With r2SCAN+rVV10, we obtain for C14H6Ag2N2O10U [P-1] an average QTAIM atomic volume of Ag of 20.3 Å³, an average QTAIM atomic volume of U of 15.0 Å³, an average QTAIM atomic volume of C of 8.2 Å³, an average QTAIM atomic volume of O of 15.4 Å³, an average QTAIM atomic volume of N of 13.1 Å³ and an average QTAIM atomic volume of H of 5.7 Å³.
Calculations on C₁₃H₉NO₆ [P1̄] with r2SCAN+rVV10 yield an average QTAIM atomic volume of C of 9.1 Å³, an average QTAIM atomic volume of H of 5.5 Å³, an average QTAIM atomic volume of O of 16.2 Å³ and an average QTAIM atomic volume of N of 7.2 Å³.
Calculations on MoNi₉Ga₂ [P4/mmm] with r2SCAN yield an average QTAIM atomic volume of Mo of 12.6 Å³, an average QTAIM atomic volume of Ni of 11.1 Å³ and an average QTAIM atomic volume of Ga of 11.1 Å³.
Calculations on Zr₅Bi [P6̄2m] with r2SCAN yield an average QTAIM atomic volume of Zr of 22.0 Å³ and an average QTAIM atomic volume of Bi of 30.6 Å³.
Calculations on Ca2NiIrO6 [C2/m] with r2SCAN+U yield an average QTAIM atomic volume of Ca of 11.6 Å³, an average QTAIM atomic volume of Ni of 8.3 Å³, an average QTAIM atomic volume of Ir of 10.4 Å³ and an average QTAIM atomic volume of O of 12.1 Å³.
With r2SCAN+rVV10, we obtain for Sn2TeSe [R-3m] an average QTAIM atomic volume of Sn of 24.6 Å³, an average QTAIM atomic volume of Te of 37.0 Å³ and an average QTAIM atomic volume of Se of 30.4 Å³.
With r2SCAN, we obtain for Ag₂S [P4/nmm] an average QTAIM atomic volume of Ag of 22.0 Å³ and an average QTAIM atomic volume of S of 23.7 Å³.
Calculations on Pd₄As [P4̄2₁c] with r2SCAN yield an average QTAIM atomic volume of Pd of 16.0 Å³ and an average QTAIM atomic volume of As of 13.3 Å³.